First-principles data

* Mn15CrO32 in C2/m: r2SCAN+U electron effective mass along [100] 14 m0, effective mass of electrons along the crystallographic b axis 14 m0
* niobium iridium antimonide Nb4Ir5Sb5 in I-4: r²SCAN electron eff. mass (ab plane) 0.83 m0, electron effective mass along the c axis 0.40 m0
* lithium strontium uranium telluride Li2SrUTe4 in P2/m: r2SCAN+rVV10 me* (6° from [001]) 1.8 m0, effective mass of electrons along the crystallographic b axis 3.3 m0, electron effective mass m* along a direction tilted 6° from the reciprocal axis a* 4.4 m0
* barium copper sulfide fluoride in P4/nmm: r²SCAN electron eff. mass (ab plane) 0.37 m0, electron effective mass along the c axis 1.6 m0
* ordered Ba0.5Sr0.5SO3 in C2/c: r²SCAN electron effective mass m* along a direction tilted 5° from the reciprocal axis a* 1.3 m0, me* (5° from [001]) 3.3 m0, effective mass of electrons along the crystallographic b axis 3.7 m0
* RbCdPuS3 in P21/m: r2SCAN+rVV10 effective mass of electrons along the crystallographic b axis 3.8 m0, electron effective mass m* along a direction tilted 17° from the reciprocal axis a* 35 m0
* Li3Zn2SbO6 in C2/m: r²SCAN electron m* at 5° relative to the a–b plane normal 0.51 m0, effective mass of electrons in the plane perpendicular to that direction 0.41 m0
* Pb2(PO4)I in P21/c: r²SCAN effective mass of electrons along the crystallographic b axis 0.37 m0, electron effective mass m* along a direction tilted 4° from the reciprocal axis a* 0.52 m0, me* (4° from [001]) 1.3 m0
* zirconium pyroarsenate in C2/c: r²SCAN conduction-band effective mass at 3° from [10−1] 0.60 m0, conduction-band effective mass at 15° from [101] 0.95 m0, effective mass of electrons along the crystallographic b axis 1.4 m0
* thallium barium tin sulfide Tl2BaSn2S4 in C2/m: r2SCAN+rVV10 electron effective mass m* along a direction tilted 25° from the reciprocal axis a* 0.11 m0, conduction-band effective mass at 20° from [10−1] 3.1 m0, effective mass of electrons along the crystallographic b axis 3.1 m0
* sodium calcium plutonium oxide Na2Ca3PuO6 in C2/m: r²SCAN conduction-band effective mass at 12° from [101] 12 m0, effective mass of electrons along the crystallographic b axis 35 m0, conduction-band effective mass at 11° from [10−1] 49 m0
* europium gadolinium copper oxide EuGdCuO4 in I4mm: r²SCAN electron eff. mass (ab plane) 0.58 m0